Calculated properties

* C4H5N3 (C2/c): r²SCAN+rVV10 unit cell volume 421.4 Å³, number of atoms in the cell 48
* InPS4 (I-4): SCAN unit cell volume (12 atoms) 294.8 Å³